DFT results

Crystal, Symmetry, Case, experiment, Method, Result
ZrTi2Sb, P42/mmc, -, -, DFT (r2SCAN), ρ_calc 6.61 g/cc; E_coh per atom 4.81 eV atom⁻¹; density of states at the Fermi energy 1.11 per eV per atom
Bi2BrCl5, C2, -, -, r²SCAN+rVV10, ρ_calc 4.76 g/cc; E_coh per atom 2.77 eV atom⁻¹
EuTiO3, I4/mcm, -, "EuTiO3 (perovskite type, Pm-3m): density = 6.952 g/cm³ (X-ray cell volume)", DFT (r2SCAN), ρ_calc 6.98 g/cc; ΔE vs. competing phases -55 meV per atom; E_coh per atom 6.54 eV atom⁻¹; density of states at the Fermi energy 0.26 per eV per atom
NaNdTi2O6, Cmcm, -, -, DFT (r2SCAN), ρ_calc 5.26 g/cc; ΔE vs. competing phases -7 meV per atom
Tl3CoCl6, R-3, -, -, r²SCAN+U, ρ_calc 5.37 g/cc; ΔE vs. competing phases 58 meV per atom; density of states at the Fermi energy 0.23 per eV per atom
As, Pmma, -, "As (R-3m): cohesive energy = 285.3 kJ/mol; As (rhombohedral, R-3m): density = 5780 kg/m³", DFT (r2SCAN), ρ_calc 4.52 g/cc; ΔE vs. competing phases 20 meV per atom; E_coh per atom 2.86 eV atom⁻¹
Hg3As2O2F8, P-1, no spin, -, r²SCAN+rVV10, ρ_calc 7.10 g/cc; E_coh per atom 3.17 eV atom⁻¹
Na3SbS3, R3m, -, -, DFT (PBE), ρ_calc 2.40 g/cc; E_coh per atom 2.96 eV atom⁻¹
Rb3Mo7S14F3, C2/m, -, -, r²SCAN+rVV10, ρ_calc 4.27 g/cc; ΔE vs. competing phases 46 meV per atom; E_coh per atom 4.71 eV atom⁻¹
Ba3Ir(CN)3, P63/m, -, -, DFT (r2SCAN), ρ_calc 5.26 g/cc; E_coh per atom 5.83 eV atom⁻¹
full-Heusler Li2CaSn, -, -, -, DFT (r2SCAN), ρ_calc 3.46 g/cc; ΔE vs. competing phases -43 meV per atom; E_coh per atom 2.70 eV atom⁻¹; density of states at the Fermi energy 0.02 per eV per atom
La2Lu2IrAu3, Pm, -, -, DFT (r2SCAN), ρ_calc 12.12 g/cc; E_coh per atom 5.14 eV atom⁻¹; density of states at the Fermi energy 0.75 per eV per atom